First-principles data

Task: estimate the PBEsol result for Mg2LaZn3 (space group P6/mmm).
Answer: cell volume V (Z = 1) 119.1 Å³ and volume per atom 19.84 Å³

Task: estimate the r2SCAN result for bcc indium metal.
Answer: unit cell volume 53.13 Å³ and number of atoms in the cell 2

Task: estimate the vdW-DF-cx result for Mg2HfS3O (space group Cm).
Answer: conventional cell volume 281.4 Å³ and number of formula units Z 2

Q: What does r2SCAN give for Ga3CoHf3 (space group No. 12)?
A: The unit cell volume (28 atoms) is 479.9 Å³.

Task: estimate the r2SCAN result for Ir5RuFe4 (space group No. 123).
Answer: cell volume 133.7 Å³ and number of atoms in the cell 10

Task: estimate the PBE result for ordered Ba0.5Ca0.5TiO3 (space group No. 123).
Answer: volume of the conventional unit cell (10 atoms) 123.2 Å³

Q: What does PBEsol give for L10 iron palladium?
A: The volume of the conventional unit cell (2 atoms) is 26.52 Å³.

Q: What does PBEsol give for BaAs2P (space group No. 12)?
A: The cell volume V is 414.3 Å³, the number of atoms in the cell is 16 and the volume per atom is 25.90 Å³.